Calculated properties

Y3SbTe2 in Immm was studied in r²SCAN+rVV10, where its unit cell volume (12 atoms) equals 350.2 Å³.

SnGe7 in P-4m2 was studied in DFT (PBEsol), where its unit cell volume equals 194.1 Å³, its number of formula units Z equals 1 and its volume per atom equals 24.26 Å³.

Within DFT (PBEsol), W2Mo2SiGe7 in I4mm is found to have a unit cell volume of 352.3 Å³, a number of atoms in the cell of 24 and a volume per atom of 14.68 Å³.

CoTe2 in C2/m was studied in r²SCAN+rVV10, where its cell volume V (Z = 6) equals 388.4 Å³ and its volume per atom equals 21.58 Å³.